First-principles data

formula & symmetry & functional & result \\
\hline
ZnHgRbCl$_5$ & C2/c, No. 15 & r²SCAN+rVV10 & Rb-site V$_{zz}$ 3.09 ×10²¹ V/m²; EFG asymmetry parameter η at the Rb site 0.23; magnitude of C$_Q$(Rb) 9.98 MHz; highest nuclear quadrupole resonance frequency of rubidium 5.04 MHz; Zn-site V$_{zz}$ -1.25 ×10²¹ V/m²; EFG asymmetry parameter η at the Zn site 0.73 \\
Cd$_2$Cs$_2$AsP & P4mm, No. 99 & r²SCAN+rVV10 & P-site V$_{zz}$ -0.58 ×10²¹ V/m²; EFG asymmetry parameter η at the P site 0.00 \\
UKRb$_2$F$_6$ & P2$_1$/c, No. 14 & r²SCAN+U & Rb-site V$_{zz}$ -3.04 ×10²¹ V/m²; EFG asymmetry parameter η at the Rb site 0.91; magnitude of C$_Q$(Rb) 9.81 MHz; highest nuclear quadrupole resonance frequency of rubidium 5.54 MHz; K-site V$_{zz}$ -0.90 ×10²¹ V/m²; EFG asymmetry parameter η at the K site 0.10 \\
Ca3Mg2Au4 & C2/m & r2SCAN meta-GGA & Mg-site V$_{zz}$ -0.76 ×10²¹ V/m²; EFG asymmetry parameter η at the Mg site 0.77; magnitude of C$_Q$(Mg) 3.65 MHz; highest nuclear quadrupole resonance frequency of magnesium 1.00 MHz \\
PdRa$_2$O$_3$ & Immm, No. 71 & r2SCAN meta-GGA & Ra-site V$_{zz}$ -19.7 ×10²¹ V/m²; EFG asymmetry parameter η at the Ra site 0.36 \\
WSrBa$_2$O$_6$ & I4/m, No. 87 & r2SCAN meta-GGA & Ba-site V$_{zz}$ -11.1 ×10²¹ V/m²; EFG asymmetry parameter η at the Ba site 0.00; magnitude of C$_Q$(Ba) 63.5 MHz; highest nuclear quadrupole resonance frequency of barium 31.7 MHz; Sr-site V$_{zz}$ -0.41 ×10²¹ V/m²; EFG asymmetry parameter η at the Sr site 0.00 \\
MoNbTi$_2$ & Cmcm, No. 63 & r2SCAN meta-GGA & Ti-site V$_{zz}$ -1.88 ×10²¹ V/m²; EFG asymmetry parameter η at the Ti site 0.25; magnitude of C$_Q$(Ti) 11.2 MHz; highest nuclear quadrupole resonance frequency of titanium 2.39 MHz; Nb-site V$_{zz}$ -5.20 ×10²¹ V/m²; EFG asymmetry parameter η at the Nb site 0.55 \\
InZn$_2$Ca$_2$ & Immm, No. 71 & r2SCAN meta-GGA & Ca-site V$_{zz}$ 0.93 ×10²¹ V/m²; EFG asymmetry parameter η at the Ca site 0.09; magnitude of C$_Q$(Ca) 0.919 MHz; highest nuclear quadrupole resonance frequency of calcium 0.197 MHz; Zn-site V$_{zz}$ 2.15 ×10²¹ V/m²; EFG asymmetry parameter η at the Zn site 0.65 \\